Crystal & Space group & Case & Functional & Remark & Result \\
\hline
tetragonal In(001)/tetragonal FePt(101) interface & - & - & r2SCAN+rVV10 & - & work of separation 2.31 J/m²; shortest distance across 2.66 Å; contact potential -0.799 eV \\
hexagonal CrSb(101̄0)/orthorhombic Nd₂S₃(101) interface & - & - & r2SCAN+rVV10 & this method failed a lab check: work of separation & work of separation 0.566 J/m² \\
CsAgAlF₆ & #62 & - & r2SCAN shifted to the HSE06 gap & - & refractive index at 589 nm (along a) 1.91; refractive index at 589 nm (along b) 1.54; refractive index at 589 nm (along c) 1.55 \\
HgGa₇ & #225 & - & DFT (PBEsol) & - & bulk modulus 60 GPa \\
Ga₆B & #221 & - & DFT (r2SCAN) & - & volume 17.8 Å³ per atom \\
AgRhCl₄ & #12 & - & r2SCAN+rVV10 shifted to the HSE06 gap & - & refractive index at long wavelengths 2.23; electronic permittivity 4.99; refractive index at 589 nm 2.45; birefringence at long wavelengths 0.065; birefringence at 589 nm 0.257; onset of direct absorption at 1 per μm 2.30 eV \\
KLiTmF5 & P21/c & at 300 K & DFT (r2SCAN) & - & median free path (heat carriers) 17 nm; median speed (heat carriers) 2.3 km/s; median lifetime (heat carriers) 6.0 ps \\
RbPbYO3 & P21/m & - & r2SCAN+rVV10 shifted to the HSE06 gap & - & refractive index at long wavelengths 2.04; electronic permittivity 4.14; refractive index at 589 nm 2.10; birefringence at long wavelengths 0.103; birefringence at 589 nm 0.114; Abbe number 22 \\